r²SCAN gives TiNbN<sub>2</sub> (I4<sub>1</sub>/amd) a unit cell volume (Z = 4) of 162.6 Å³.

r²SCAN predicts that Tc<sub>3</sub>N (P6<sub>3</sub>22) has a volume of the unit cell of 97.84 Å³ and a number of formula units Z of 2.

PET-MAD-S 1.6 (machine-learned potential) gives Ga4AlP3As2 (R3m) a volume of the conventional unit cell (hexagonal axes) of 638.9 Å³ and a number of formula units Z of 3.

r2SCAN+rVV10 predicts that MoBr2F (C2/m) has a cell volume of 369.1 Å³ and a number of atoms in the cell of 16.

mBEEF predicts that TaAg<sub>2</sub>Cu (P4/mmm) has a unit-cell volume of 62.47 Å³, a number of atoms in the cell of 4 and a volume per atom of 15.62 Å³.

r2SCAN-L gives SrMgO2 (P4/nmm) a cell volume V (Z = 2) of 109.1 Å³.

r2SCAN+rVV10 gives RbV2OSe2 (P4/mmm) a volume of the unit cell (6 atoms) of 120.1 Å³.

r²SCAN gives ReRuAlSi<sub>2</sub> (Cmcm) a volume of the unit cell (20 atoms) of 262.2 Å³.